Computed values

| crystal | space group | case | functional | E − E(P21/m ordering) [meV atom⁻¹] |
|---|---|---|---|---|
| SbAsTe3 | Pm | Pm order with 50% unlike pairs | PET-OMat-S+D3(BJ) (machine-learned potential) | 2.930 |